First-principles data

At the r²SCAN level, V2ZrO7 (Pa-3) shows a mean vibrational wavenumber of the Zr sublattice of 204 cm-1, a mean vibrational wavenumber of the V sublattice of 432 cm-1 and a mean vibrational wavenumber of the O sublattice of 402 cm-1.

At the r²SCAN level, antiperovskite SnCa3O shows a mean vibrational wavenumber of the Ca sublattice of 181 cm-1, a mean vibrational wavenumber of the Sn sublattice of 101 cm-1 and a mean vibrational wavenumber of the O sublattice of 319 cm-1.

At the r2SCAN+rVV10 level, ZrBa2Te2S2 (I4/mmm) shows a mean phonon frequency of 130 cm-1, a Debye temperature from the mean phonon frequency of 249 K, a largest phonon DOS gap of 77 cm-1, an E_ZPE of 24.1 meV atom⁻¹ and a specific heat at constant volume at 298 K of 0.244 J/g·K.

According to r²SCAN, CuSeO4 (Pnma) has a mean vibrational wavenumber of the Cu sublattice of 190 cm-1, a mean vibrational wavenumber of the Se sublattice of 333 cm-1 and a mean vibrational wavenumber of the O sublattice of 449 cm-1.